Compound	Space group	Theory	a [angstrom]	Unit-cell parameter b [angstrom]	Lattice parameter c [angstrom]	Crystal density [g/cm3]	Mean nearest-neighbour distance [angstrom]
Cs2ZnSi	Cmcm	DFT (PBEsol)	11.40	7.766	6.506	4.144	3.013